DFT results

r2SCAN+rVV10 with HSE06 band edges gives a missing Hg atom (v_Hg) in ordered Hg₀.₂₅Zn₀.₇₅Se [Pmn2₁, no. 31] (optimal growth conditions for forming the defect) (remark: further charges may be stable) a formation energy with Fermi level in mid gap of 1.22 eV.